Simulation summary

ScBr3Cl6 [R-3] by r2SCAN+rVV10 -> magnetic moment 0.00 Bohr magnetons per atom